Formula; Symmetry; Functional; Resistivity at 300 K of a square wire 8 nm wide in r2SCAN [μΩ cm]
TiAl2; I41/amd; r2SCAN; 32.4
AlB2-type BaGa₂; P6/mmm, hexagonal; r2SCAN; 84.2